Within r²SCAN, triclinic CaNbO₄ [P1̄] is found to have a rate of change of the band gap with pressure of -6.5 meV/GPa, a theoretical volume deformation potential of the band gap aV of 0.57 eV, a theoretical dE_g^dir/d ln V of -0.29 eV and an inverse volume compressibility of 87.0 GPa. La3AlCrS7 [P21] was studied in r2SCAN and PBEsol+U, where its ν of the strongest IR band equals 242 cm^-1, its integrated intensity of the strongest infrared absorption band equals 677 km/mol, its sum of IR intensities equals 5955 km/mol and its highest polar LO phonon frequency equals 490 cm^-1. Within r²SCAN, monoclinic SmSnF₇ [P2₁/c] is found to have a modulus of rigidity (G) of 33.2 GPa, an elastic modulus of 81.4 GPa, a lateral contraction ratio ν of 0.22, a theoretical density of 4.88 g cm⁻³, an inverse volume compressibility of 47.3 GPa and a universal anisotropy of 2.5. monoclinic Mn₃SO₈ [P2] was studied in r²SCAN (remark: not the ground state), where its magnetization M equals 0.92 μB per atom. Within r2SCAN+U, CsNpF6 [R-3] is found to have an E_above_hull of 0.0 meV per atom and a theoretical density of 5.23 g cm⁻³. Within r²SCAN, alpha-Sr₂VO₄ is found to have a magnetization M of 0.14 μB per atom. amorphous Se₆₃As₃₂In₅ was studied in r2SCAN with HSE06's shift (remark: a learned potential made the glass), where its n(1550 nm) equals 2.851. monoclinic SrWN₃ [C2/m] (absolute temperature 600 K) was studied in r²SCAN, where its median phonon mean free path for heat conduction equals 17 nm, its median group velocity of heat-carrying phonons equals 2.5 km/s and its κ-weighted median phonon relaxation time equals 5.8 ps.